Simulation summary

Task: estimate the r²SCAN result for YRuZn [Pnma].
Answer: reflectance at 450 nm 62 %, reflectance at 550 nm 61 %, reflectance at 633 nm 61 % and reflectance at 650 nm 62 %

Q: What does r²SCAN give for NiLuGe₃ [Cmmm, orthorhombic]?
A: The colour parameter L* is 79, the a* coordinate in CIELAB color space is 0.00, the b* (CIELAB color) is 3 and the C* (CIELAB color) is 3.

Task: estimate the GGA-PBEsol result for magnesium tin nitride (MgSnN₂) [I4̄2d, tetragonal].
Answer: me* 0.13 m_e

Task: estimate the r²SCAN result for AlAu₂MgBa [I4̄m2, tetragonal].
Answer: ΔHf -0.65 eV atom⁻¹